crystal & symmetry & method & relative contribution of polar optical phonons to electron scattering in the pure crystal at 600 K [%] & n-type power factor anisotropy at 600 K (AMSET, best-axis peak over worst-axis value at the same doping) & maximum n-type power factor along the best axis at 600 K (AMSET) [μW/(cm K²)] & electron conductivity σn at 600 K (10¹⁹ electrons/cm³, AMSET) [S/cm] & electron mobility at n = 10¹⁹ cm⁻³ and 600 K (AMSET) [cm2/V·s] \\
\hline
arsenopyrite-type RuSbTe & P21/c & AMSET without the carriers' screening of phonons (r2SCAN's bands fitted to HSE06's, with spin-orbit coupling) & 86 & 1.5 & 55.3 & 23 & 14 \\
orthorhombic indium(II) sulfide & Pnnm, No. 58 & AMSET without the carriers' screening of phonons (r2SCAN's bands fitted to HSE06's, with spin-orbit coupling) & 94 & 1.9 & 10.0 & 57 & 36 \\